Simulation summary

Formula, System, Method, (2+/+) thermodynamic transition level above the valence band edge [eV], (2+/+) thermodynamic transition level below the conduction band edge [eV], (+/0) thermodynamic transition level above the valence band edge [eV], Donor ionization energy (+/0) [eV], (0/2-) thermodynamic transition level above the valence band edge [eV], (0/2-) thermodynamic transition level below the conduction band edge [eV]
scheelite-type LuVO4, O_{i}, hybrid DFT (HSE06), 0.76, 3.41, 1.14, 3.04, 2.98, 1.20